First-principles data

1. Cd2GeO4 (space group I-42m): r2SCAN volume of the unit cell (14 atoms) 226.3 Å³
2. Mg2SnSiN4 (space group I-4): PET-MAD-S 1.6 (machine-learned potential) volume of the unit cell 195.4 Å³, number of formula units Z 2